Simulation summary

* CsLiCdTe2 (cesium lithium cadmium telluride) (I-4m2, tetragonal): r2SCAN meta-GGA formation energy per atom -1.08 eV/atom
* KMo3O6(PO4)2 (P21/m): r2SCAN+U formation energy per atom -2.21 eV/atom